DFT results

L12 TiPd3 was studied in PBEsol+DMFT, where its linear specific heat coefficient γ equals 4.008 mJ/(mol K²).

Mn2FeSi (No. 216) was studied in DFT (r2SCAN), where its hull distance equals 53 meV/atom, its cohesive energy of the solid equals 4.17 eV atom⁻¹, its total DOS at the Fermi energy equals 0.39 per eV per atom, its unenhanced Sommerfeld coefficient γ equals 3.68 mJ/(mol K²) and its ρ equals 7.13 g/cm³.